RPA on RPBE's orbitals, for r2SCAN's lowest face predicts that Ca3GaGe3 [Imm2] has an E_surf (RPA) of 0.65 J m⁻². RPA on RPBE's orbitals, for r2SCAN+rVV10's lowest face gives La2Th [P-3m1] an E_surf (RPA) of 0.78 J m⁻².